cubic HfTe<sub>3</sub>O<sub>8</sub> in Ia-3 was studied in r2SCAN, where its field gradient Vzz (Hf) equals -0.55 ×10²¹ V/m², its field gradient's asymmetry (Hf) equals 0.00, its quadrupole coupling size (Hf) equals 45.2 MHz, its highest NQR line (Hf) equals 9.68 MHz, its field gradient Vzz (Te) equals -51.2 ×10²¹ V/m² and its field gradient's asymmetry (Te) equals 0.52.